GGA-PBE predicts that Au2 Cs1 Y2 (No. 139) has a unit cell volume (10 atoms) of 404.6 Å³.
SevenNet-l3i5 (machine-learned potential) gives La1 O2 Te1 Y1 (No. 107) a unit cell volume (Z = 2) of 211.1 Å³ and a volume per atom of 21.11 Å³.
GGA-PBEsol predicts that Ag1 Hf1 In1 S3 (No. 63) has a unit cell volume of 536.9 Å³ and a number of atoms in the cell of 24.
r2SCAN+rVV10 predicts that Br1 Cu2 Ga1 Se2 (No. 119) has a unit cell volume of 261.6 Å³, a number of atoms in the cell of 12 and a volume per atom of 21.80 Å³.
GGA-PBEsol gives Heusler MnCo2Ga (Fm-3m) a unit cell volume of 178.7 Å³ and a number of atoms in the cell of 16.
BEEF-vdW gives ordered InAs0.4Sb0.6 (No. 160) a unit cell volume (hexagonal axes, 30 atoms) of 1036 Å³ and a volume per atom of 34.53 Å³.
GGA-PBEsol predicts that Pd4In2SnSb (Pm) has a unit cell volume of 150.7 Å³ and a number of formula units Z of 1.
PET-OMat-S (machine-learned potential) predicts that Ru1 S4 Si1 (No. 65) has a unit cell volume of 208.7 Å³ and a number of formula units Z of 2.
r²SCAN gives Al1 Ga1 N2 V4 (No. 187) a unit cell volume of 91.98 Å³ and a number of formula units Z of 1.
r2SCAN+rVV10 gives MgZn(OH)4 (P2/m) a unit cell volume of 78.50 Å³, a number of formula units Z of 1 and a volume per atom of 7.850 Å³.
r²SCAN predicts that pyrite-type platinum diarsenide has a unit cell volume (Z = 4) of 217.0 Å³.
r²SCAN gives Al3 As4 In2 Sb1 (No. 44) a unit cell volume of 525.6 Å³ and a number of formula units Z of 2.
GGA-PBE predicts that La4Ag6O4Se5 (I4/mmm) has a unit cell volume (38 atoms) of 781.7 Å³.
r2SCAN+rVV10 gives Pt4Ga3I (P4/mmm) a unit cell volume (Z = 1) of 160.7 Å³.
GFN1-xTB (tight binding) predicts that Ge7Sn (Cm) has a unit cell volume (16 atoms) of 402.9 Å³ and a volume per atom of 25.18 Å³.
GGA-PBE gives O5 Pb2 W1 (No. 62) a unit cell volume of 479.0 Å³ and a number of atoms in the cell of 32.